LiGeAsTe3 [P3m1] by r²SCAN+rVV10 -> total magnetic moment 0.00 μB/formula unit
SiTeS [P2_1/c] by DFT-r2SCAN -> total magnetic moment 0.00 μB/formula unit